Calculated properties

r²SCAN predicts that Y₄Ru₃Pd in P4/mmm has a resistivity ρ at 300 K of 7 μΩ-cm.
r²SCAN+rVV10 predicts that SiSF₈ in P2₁/m has a magnetic moment per atom of 0.0 μB per atom.
HSE predicts that MnFePo₂ in Pccm has a computed energy band gap of 1.3 eV.
r²SCAN predicts that pyrochlore dysprosium titanate has an electron–LO-phonon coupling constant αe of 2.47, a binding energy of the electron polaron of 201 meV, a conduction-band polaron mass of 1.7 m_e and a mean longitudinal optical phonon energy of 79 meV.
PET-MAD-S 1.6 (machine-learned potential) gives TaNbAu in P4/nmm an elastic stiffness constant C44 of 57.22 GPa, a Poisson's ratio (Voigt–Reuss–Hill average) of 0.361, a longitudinal acoustic velocity (polycrystalline average) of 3.852 km/s, a polycrystalline transverse sound velocity of 1.794 km/s and an elastic Debye temperature θD of 230.5 K.
r²SCAN+U predicts that Ra₂FePaO₆ in Fm3̄m has a formation energy per atom of -3.1 eV/atom.
HSE predicts that DyH3 in P-3c1 has an undoped conductivity σ divided by scattering time τ at 300 K of 0.011 ×10¹⁸ per Ω m s, an undoped conductivity σ divided by scattering time τ at 600 K of 0.27 ×10¹⁸ per Ω m s and an undoped conductivity σ divided by scattering time τ at 900 K of 0.97 ×10¹⁸ per Ω m s.
r²SCAN predicts that Cu₅As in Cmme has a σ_abs/V for a small spherical nanoparticle in water at λ = 400–700 nm of 17 μm²/μm³ and a σ_abs/V for a small spherical nanoparticle in water at λ = 700–1350 nm of 3.3 μm²/μm³.
PET-OMat-S (machine-learned potential) gives CdZn₂Te₃ in P3m1 (remark: without LO-TO splitting) a top zone-centre optical mode of 177 cm⁻¹.
r²SCAN gives Sr2Ag6InGa in C2/m an EFG tensor eigenvalue Vzz for Sr of 2.01 ×10²¹ V/m², a (Vxx − Vyy)/Vzz at the Sr site of 0.47, a magnitude of e²qQ/h at the Sr site of 14.8 MHz, a maximum strontium nuclear quadrupole resonance (NQR) frequency of 2.43 MHz, an EFG tensor eigenvalue Vzz for In of 11.1 ×10²¹ V/m² and a (Vxx − Vyy)/Vzz at the In site of 0.03.
r²SCAN predicts that SrIrBN in P4/nmm has a CIELAB lightness L* of 80, an a* value of -6, a color parameter b* of 6 and a chroma in the CIE L*a*b* colour space of 9.
r²SCAN predicts that PtAu₂Ga₆ in Immm has a G of 19.3 GPa, a Young's modulus of 54.1 GPa, a Poisson's ratio σ of 0.40, a density ρ of 10.1 g cm⁻³, a bulk modulus of 90.3 GPa and a Ranganathan–Ostoja-Starzewski anisotropy index of 0.76.
r²SCAN+U predicts that orthorhombic lead manganese tungstate in Pnma has a Mn-site μ_spin magnitude (incl. SOC) of 4.19 μ_B.
r²SCAN gives Zr₅Al₃C in P6₃/mcm a ρa(300 K) of 270 μΩ-cm and a ρ (I ∥ c) at 300 K of 46 μΩ-cm.
r²SCAN+rVV10 gives CoSb₂Se₄ in C2/m a Co-site μ_spin magnitude (incl. SOC) of 2.38 μ_B.
r²SCAN+rVV10 and r²SCAN gives Ca(SCN)₂·4H₂O in P3₂21 a maximum TSM electromechanical coupling k² of 0.1 %, a maximum e31,f of a clamped film of 0.03 C/m2 and a maximum piezoelectric energy-harvesting figure of merit (FOM) of 0.03 GPa.
r²SCAN+rVV10 gives a (0001) slab of Bi₂SiTe₄ in R3̄m a valence band maximum below the vacuum level of 5.1 eV.
r²SCAN predicts that the 121Sb Mössbauer effect in CaPd₄ZnSb₂ in R3̄m has a δIS (Sb, rel. to InSb) of 1.36 mm/s, a Sb quadrupole coupling constant of -1.50 mm/s, an EFG tensor eigenvalue Vzz for Sb of 3.41 ×10²¹ V/m² and a (Vxx − Vyy)/Vzz at the Sb site of 0.00.
r²SCAN + spin-orbit coupling predicts that CsCu₂TcCl₈ in C2/m has a spin-only magnetisation of 0.08 T.
r²SCAN predicts that magnesium metagermanate ilmenite has an EFG tensor eigenvalue Vzz for Mg of 0.47 ×10²¹ V/m², a (Vxx − Vyy)/Vzz at the Mg site of 0.00, a magnitude of e²qQ/h at the Mg site of 2.28 MHz, a maximum magnesium nuclear quadrupole resonance (NQR) frequency of 0.685 MHz, an EFG tensor eigenvalue Vzz for Ge of 1.81 ×10²¹ V/m² and a (Vxx − Vyy)/Vzz at the Ge site of 0.00.
r²SCAN predicts that In₆P₄AsSb in P3m1 ((0001) biaxial strain, ε = -2%) has a (0001) out-of-plane strain of 1.083 %.
GGA-PBEsol gives Pd₉Au₂Zn in P4/mmm an electronic density of states near the Fermi level (within about 0.4 eV) of 1.058 states/eV per atom.
r²SCAN gives Sc₄OsCl₄ in C2/c a F_vib including zero-point energy at 50 K of 34 meV atom⁻¹, a F_vib including zero-point energy at 100 K of 31 meV atom⁻¹, a F_vib including zero-point energy at 200 K of 15 meV atom⁻¹, a F_vib including zero-point energy at 298 K of -11 meV atom⁻¹, a F_vib including zero-point energy at 600 K of -135 meV atom⁻¹ and a F_vib including zero-point energy at 1000 K of -359 meV atom⁻¹.
LDA gives RbLi₂BiBr₃Cl₃ in P1 ((100) biaxial strain, ε = -1%) an average volume per atom of 29 Å³ per atom.
r²SCAN+rVV10 predicts that Ge₁₄Sb₃₃Se₅₃ glass (remark: a learned potential made the glass; its conductivities tend to be high) has a Cahill-Watson-Pohl minimum thermal conductivity at T = 300 K of 0.27 W m⁻¹ K⁻¹, a high-temperature limit of the Cahill-Pohl minimum thermal conductivity of 0.27 W m⁻¹ K⁻¹, a longitudinal sound velocity of 2.31 km/s and a shear sound velocity of 1.24 km/s.
r²SCAN gives SrCa₂N₂ in P3̄m1 an incompressibility of 70 GPa.
r²SCAN+U gives the point defect Vac_Ba⁰ in Ba₈V₇O₂₂ in C2/m (Wyckoff 4i, x = 0.18, y = 0, z = 0.54, barium-rich growth) an E_f of 3.8 eV.
r²SCAN, for the best-conducting or the mean polarisation gives Sc₅SiSe₅ in C2/m a lowest plasmon excitation energy (polarization-averaged or polarized along the best-conducting direction) of 0.90 eV.
HSE06 + spin-orbit coupling gives holes in chalcopyrite CdGeP2 in I-42d a peak relaxation-time-normalized power factor at 300 K with S at least 100 μV K⁻¹ in absolute value of 8.4 ×10¹⁰ W/(m K² s) and a peak relaxation-time-normalized power factor at 600 K with S at least 100 μV K⁻¹ in absolute value of 36 ×10¹⁰ W/(m K² s).
r²SCAN+rVV10 shifted to the HSE06 gap predicts that Ba₂SrBi₂ in P3̄m1 has a n(0) of 3.22, an ε∞ of 10.4, a refractive index n (λ = 589 nm) of 3.86, a zero-frequency electronic birefringence Δn(0) of 0.023, a double refraction for 589 nm light of 0.178 and a direct absorption onset at α = 1 μm⁻¹ of 1.05 eV.
GGA-PBEsol predicts that baddeleyite-type TaNO ((010) in-plane biaxial strain of +1.6%, no out-of-plane cell relaxation) has a softest optical mode frequency at q = 0 (negative if unstable) of 123.0 cm⁻¹, a mean high-frequency relative permittivity of 8.841 and a static refractive index n(0) averaged over directions of 2.973.
r²SCAN predicts that HfZrTa₂Sn₂ in I4mm has a Re εr at 633 nm wavelength of 1.1 and an imaginary part of the dielectric constant at a wavelength of 633 nm of 21.